First-principles data

We ran r²SCAN on ordered Hf0.8Ti0.2N (I4/m, no. 87) and found that its energy above hull is 37 meV/atom, its cohesive energy is 7.29 eV/atom, its states at Fermi level is 0.30 per eV per atom, its unenhanced Sommerfeld coefficient is 1.44 mJ/(mol K²), its density is 12.27 g/cm³ and its formation energy with spin-orbit coupling is -1.882 eV/atom.
We ran r²SCAN on ordered YIn1.5Ga1.5 (Pmmm, no. 47) and found that its energy above hull is 60 meV/atom, its cohesive energy is 3.50 eV/atom, its states at Fermi level is 0.40 per eV per atom, its unenhanced Sommerfeld coefficient is 3.76 mJ/(mol K²) and its density is 6.94 g/cm³.
We ran r2SCAN+rVV10 on PbICl (Pnma, no. 62) and found that its isochoric heat capacity (50 K) is 45.0 J/(mol K), its isochoric heat capacity (100 K) is 63.0 J/(mol K), its isochoric heat capacity (200 K) is 71.4 J/(mol K), its isochoric heat capacity (298 K) is 73.2 J/(mol K), its isochoric heat capacity (600 K) is 74.4 J/(mol K) and its isochoric heat capacity (1000 K) is 74.7 J/(mol K).
When Ag2B2SeS3 (C2, no. 5) is calculated with r²SCAN, the vibrational entropy (50 K) is 34.4 J/(mol K), the vibrational entropy (100 K) is 81.6 J/(mol K), the vibrational entropy (200 K) is 160.8 J/(mol K), the vibrational entropy (298 K) is 221.6 J/(mol K), the vibrational entropy (600 K) is 346.4 J/(mol K) and the vibrational entropy (1000 K) is 444.8 J/(mol K).
When BiSeBr (Pnma, no. 62) is calculated with r2SCAN+rVV10, the vibrational entropy (50 K) is 29.1 J/(mol K), the vibrational entropy (100 K) is 64.8 J/(mol K), the vibrational entropy (200 K) is 111.0 J/(mol K), the vibrational entropy (298 K) is 139.8 J/(mol K), the vibrational entropy (600 K) is 191.4 J/(mol K) and the vibrational entropy (1000 K) is 229.5 J/(mol K).
When CuLa2SbSe4S (Pnma, no. 62) is calculated with r2SCAN+rVV10, harmonic, at constant volume, the harmonic heat capacity at 298 K by r2SCAN is 216.0 J/(mol K).
When W2Co4Si3Ge (Amm2, no. 38) is calculated with PBEsol+DMFT, the electronic heat capacity coefficient γ is 20.65 mJ/(mol K²).
When 2H-MoSeS (P63mc) is calculated with r2SCAN+rVV10, the vibrational entropy (50 K) is 4.8 J/(mol K), the vibrational entropy (100 K) is 18.6 J/(mol K), the vibrational entropy (200 K) is 49.5 J/(mol K), the vibrational entropy (298 K) is 74.1 J/(mol K), the vibrational entropy (600 K) is 122.7 J/(mol K) and the vibrational entropy (1000 K) is 160.2 J/(mol K).
When La2RuRhP2O2 (P-4m2) is calculated with r²SCAN, the energy above hull is 0.0 meV/atom, the cohesive energy is 6.30 eV/atom, the states at Fermi level is 0.15 per eV per atom, the unenhanced Sommerfeld coefficient is 2.80 mJ/(mol K²) and the density is 6.89 g/cm³.
When CrSrO4 (I4_1/a, no. 88) is calculated with r²SCAN, the vibrational entropy (50 K) is 11.4 J/(mol K), the vibrational entropy (100 K) is 39.6 J/(mol K), the vibrational entropy (200 K) is 91.2 J/(mol K), the vibrational entropy (298 K) is 132.0 J/(mol K), the vibrational entropy (600 K) is 219.0 J/(mol K) and the vibrational entropy (1000 K) is 290.4 J/(mol K).
We ran r2SCAN+rVV10 on CsNaTe (P4/nmm) and found that its vibrational entropy (50 K) is 33.9 J/(mol K), its vibrational entropy (100 K) is 72.0 J/(mol K), its vibrational entropy (200 K) is 119.4 J/(mol K), its vibrational entropy (298 K) is 148.2 J/(mol K), its vibrational entropy (600 K) is 200.1 J/(mol K) and its vibrational entropy (1000 K) is 238.2 J/(mol K).
When RbOH (Cmc21) is calculated with r²SCAN, the isochoric heat capacity (50 K) is 21.9 J/(mol K), the isochoric heat capacity (100 K) is 37.2 J/(mol K), the isochoric heat capacity (200 K) is 47.4 J/(mol K), the isochoric heat capacity (298 K) is 53.1 J/(mol K), the isochoric heat capacity (600 K) is 61.5 J/(mol K) and the isochoric heat capacity (1000 K) is 65.7 J/(mol K).